crystal, space group, theory, result, measured
EuRu2As2, No. 139, DFT-r2SCAN, heat capacity Cv at 50 K 40.0 J/(mol K); heat capacity Cv at 100 K 79.0 J/(mol K); heat capacity Cv at 200 K 109.0 J/(mol K); heat capacity Cv at 298 K 117.0 J/(mol K); heat capacity Cv at 600 K 122.5 J/(mol K); heat capacity Cv at 1000 K 124.0 J/(mol K), -
FeCoIr4, No. 36, DFT-r2SCAN, energy above the ground-state hull 78 meV per atom; energy of cohesion 6.32 eV per atom; density of states at the Fermi energy 0.99 per eV per atom; γ_bare 13.92 mJ/(mol K²); mass density 18.2 g/cc; formation enthalpy with spin-orbit coupling -0.014 eV per atom, -
SrCoIrO6, No. 149, r2SCAN+U, energy above the ground-state hull 26 meV per atom; density of states at the Fermi energy 0.25 per eV per atom; γ_bare 5.22 mJ/(mol K²); mass density 6.14 g/cc; formation enthalpy with spin-orbit coupling -1.477 eV per atom, -
B2 ScRu, -, DFT (LDA), average linear thermal expansion coefficient at 300 K 8.480 ppm/K; thermodynamic Grüneisen parameter γth at 300 K 1.680; heat capacity at 300 K under constant pressure 48.32 J/(mol K); entropy at 298.15 K 62.24 J/(mol K), -
ZnSnP2O7, No. 2, DFT-r2SCAN, phonon entropy Sph(50 K) 25 J/(mol K); phonon entropy Sph(100 K) 69 J/(mol K); phonon entropy Sph(200 K) 151 J/(mol K); phonon entropy Sph(298 K) 217 J/(mol K); phonon entropy Sph(600 K) 366 J/(mol K); phonon entropy Sph(1000 K) 494 J/(mol K), -
Rb2PbPuSe4, No. 10, r2SCAN+rVV10, phonon entropy Sph(50 K) 70.4 J/(mol K); phonon entropy Sph(100 K) 168.8 J/(mol K); phonon entropy Sph(200 K) 294.4 J/(mol K); phonon entropy Sph(298 K) 371.2 J/(mol K); phonon entropy Sph(600 K) 509.6 J/(mol K); phonon entropy Sph(1000 K) 611.2 J/(mol K), -
V2GeC, No. 194, r2SCAN+DMFT at 600 K with a fixed double counting, "smaller of the magnetic-ion shares of the valence and conduction band edge states in DMFT, taken as 0 when no gap exists or a wide band sets it 0.00 %; electronic heat capacity coefficient by DMFT 7.28 mJ/(mol K²)", "Sommerfeld coefficient 19 mJ/(mol K²) (MAX phase, low-temperature heat capacity)"
VNi4Pt, No. 216, DFT-r2SCAN, energy above the ground-state hull 83 meV per atom; energy of cohesion 5.00 eV per atom; density of states at the Fermi energy 0.57 per eV per atom; γ_bare 8.10 mJ/(mol K²); mass density 11.44 g/cc; formation enthalpy with spin-orbit coupling -0.168 eV per atom, -
TlSr4Al2O9, No. 139, DFT-r2SCAN, energy above the ground-state hull 11 meV per atom; energy of cohesion 5.35 eV per atom; density of states at the Fermi energy 0.23 per eV per atom; γ_bare 8.6 mJ/(mol K²); mass density 5.93 g/cc; formation enthalpy with spin-orbit coupling -2.717 eV per atom, -
La2PtIn8, No. 123, DFT-r2SCAN, energy above the ground-state hull 1 meV per atom; energy of cohesion 3.58 eV per atom; density of states at the Fermi energy 0.37 per eV per atom; γ_bare 9.7 mJ/(mol K²); mass density 8.24 g/cc; formation enthalpy with spin-orbit coupling -0.605 eV per atom, -
BaSi(PO4)2, No. 12, DFT-r2SCAN, heat capacity Cv at 50 K 26 J/(mol K); heat capacity Cv at 100 K 68 J/(mol K); heat capacity Cv at 200 K 138 J/(mol K); heat capacity Cv at 298 K 185 J/(mol K); heat capacity Cv at 600 K 254 J/(mol K); heat capacity Cv at 1000 K 281 J/(mol K), -
Y4AuGa3, Pmm2, DFT-r2SCAN, energy above the ground-state hull 33 meV per atom; energy of cohesion 4.33 eV per atom; density of states at the Fermi energy 0.58 per eV per atom; γ_bare 10.88 mJ/(mol K²); mass density 6.59 g/cc; formation enthalpy with spin-orbit coupling -0.792 eV per atom, -